Computed values

We ran r²SCAN+rVV10 on Ir(001) on CoO-ended PtCoO2(01−11) (delafossite structure) and found that its interfacial cleavage energy is 3.05 J/m², its work of adhesion W_ad (at most 2γ_metal) is 3.05 J/m², its contact angle is 98 degrees and its metal–substrate distance is 1.34 Å.
We ran r²SCAN+rVV10 on Ti₈C₅(0001) [R-3m] deposited on molybdenum disulfide (0001) [R3m] (remark: this method failed a lab check: work of separation) and found that its work of separation (WoS) is 3.29 J/m².
We ran r²SCAN+rVV10 on P4/mmm MnIr(101) on P212121 BaGeO3(001) (remark: this method failed a lab check: work of separation) and found that its work of separation (WoS) is 1.13 J/m².
When tin(101) [I4₁/amd] deposited on discandium carbide (0001) [P-3m1] is calculated with r²SCAN+rVV10, the work of separation (WoS) is 2.85 J/m², the minimum interfacial distance is 3.02 Å and the interfacial contact potential is 0.13 eV.
When tungsten diselenide (0001) [P6₃/mmc] deposited on copper indium diselenide (101) [I-42d] is calculated with r²SCAN+rVV10, the work of separation (WoS) is 0.22 J/m², the minimum interfacial distance is 3.43 Å and the interface dipole potential is -0.05 eV.
We ran r²SCAN+rVV10 on LaMg₂(111) [Fd-3m] deposited on TmIn₃(111) [Pm-3m] and found that its work of separation (WoS) is 1.84 J/m², its minimum interfacial distance is 3.10 Å and its interfacial contact potential is -0.979 eV.
When a palladium(001) coating on Mo-terminated tungsten carbide-type molybdenum monocarbide (0001) is calculated with r²SCAN+rVV10, the interfacial cleavage energy is 5.14 J/m², the work of adhesion W_ad (at most 2γ_metal) is 4.20 J/m², the contact angle is 0 degrees and the metal–substrate distance is 2.09 Å.
When titanium nitride (100) [Fm-3m] deposited on tantalum hemicarbide (01-11) [P-3m1] is calculated with r²SCAN+rVV10, the work of separation (WoS) is 2.76 J/m², the minimum interfacial distance is 2.20 Å and the interfacial contact potential is -1.74 eV.
We ran r²SCAN+rVV10 on nickel subsulfide (01-12) [R32] deposited on zirconium molybdate (001) [C2/c] (remark: this method failed a lab check: work of separation) and found that its work of separation (WoS) is 1.03 J/m².
When cesium chloride (110) [Pm-3m] deposited on magnesium aluminate (110) [Fd-3m] is calculated with r²SCAN+rVV10, the work of separation (WoS) is 0.566 J/m², the minimum interfacial distance is 2.39 Å and the interface dipole potential is -1.56 eV.
We ran r²SCAN+rVV10 on Pd₂B(010) [Pnnm] deposited on ruthenium(0001) [P6₃/mmc], fit 2 and found that its work of separation (WoS) is 3.46 J/m², its minimum interfacial distance is 2.10 Å and its interfacial contact potential is -0.556 eV.
We ran r²SCAN+rVV10 on Pm-3n V3Si(100) on I-42m V3S(100) and found that its work of separation (WoS) is 4.57 J/m², its minimum interfacial distance is 2.24 Å and its interfacial contact potential is 0.192 eV.
We ran r²SCAN+rVV10 on a silver(001) coating on Si-terminated W5Si3-type pentamolybdenum trisilicide (110) and found that its interfacial cleavage energy is 2.07 J/m², its work of adhesion W_ad (at most 2γ_metal) is 2.07 J/m², its contact angle is 53 degrees and its metal–substrate distance is 1.79 Å.
We ran r²SCAN+rVV10 on a ruthenium(0001) coating on rutile-type osmium dioxide (110) (remark: this method failed its lab check) and found that its interfacial cleavage energy is 2.79 J/m², its work of adhesion W_ad (at most 2γ_metal) is 2.79 J/m² and its contact angle is 98 degrees.
We ran r²SCAN+rVV10 on a silver(111) coating on rock salt-type titanium nitride (110) and found that its interfacial cleavage energy is 1.94 J/m², its work of adhesion W_ad (at most 2γ_metal) is 1.94 J/m², its contact angle is 55 degrees and its metal–substrate distance is 2.42 Å.
When an iridium(001) coating on β-YF3-type yttrium fluoride (010) is calculated with r²SCAN+rVV10 (remark: this method failed a lab check: a work of adhesion's change between two substrates), the interfacial cleavage energy is 0.49 J/m², the work of adhesion W_ad (at most 2γ_metal) is 0.49 J/m² and the contact angle is 149 degrees.
We ran r²SCAN+rVV10 on Pnma LaScO3(111) on P4mm BaTiO3(210), fit 3 and found that its work of separation (WoS) is 2.64 J/m², its minimum interfacial distance is 1.82 Å and its interface dipole potential is -0.872 eV.
When TiW(100) [Fd-3m] [bcc (100)] deposited on beryllium aluminate (010) [Pnma] is calculated with r²SCAN+rVV10 (remark: this method failed a lab check: work of separation), the work of separation (WoS) is 2.08 J/m².
We ran r²SCAN+rVV10 on hafnium oxide (110) [Fm-3m] deposited on barium titanate (110) [P4mm] and found that its work of separation (WoS) is 1.89 J/m², its minimum interfacial distance is 1.87 Å and its interface dipole potential is 0.458 eV.
When nickel monosilicide (001) [Pnma] deposited on alumina(01-12) [R-3c] is calculated with r²SCAN+rVV10 (remark: this method failed a lab check: work of separation), the work of separation (WoS) is 1.52 J/m².
We ran r²SCAN+rVV10 on vanadium dihydride (111) [Fm-3m] deposited on hafnium oxide (001) [P4₂/nmc] (remark: this method failed a lab check: work of separation) and found that its work of separation (WoS) is 0.93 J/m².
We ran r²SCAN+rVV10 on krypton difluoride (101) [I4/mmm] deposited on hafnium oxide (100) [Pca2₁] and found that its work of separation (WoS) is 1.24 J/m², its minimum interfacial distance is 2.08 Å and its interface dipole potential is -0.881 eV.
We ran r²SCAN+rVV10 on P63/mmc Mg(0001) on Fm-3m YP(100) and found that its work of separation (WoS) is 0.949 J/m², its minimum interfacial distance is 2.56 Å and its interfacial contact potential is -0.140 eV.
When zinc germanium arsenide (100) [I-42d] deposited on gallium arsenide (100) [F-43m], fit 2 is calculated with r²SCAN+rVV10, the work of separation (WoS) is 2.08 J/m², the minimum interfacial distance is 2.42 Å and the interface dipole potential is -0.174 eV.